DFT results

formula	symmetry	method	ρ_calc [g cm⁻³]	mean distance to the closest neighbouring atom [Å]	cell length a [Å]	average Sr-site bond length (6 nearest neighbors) [Å]
Sr3SiO5	P-43m	HSE	4.319	2.046	5.224	2.565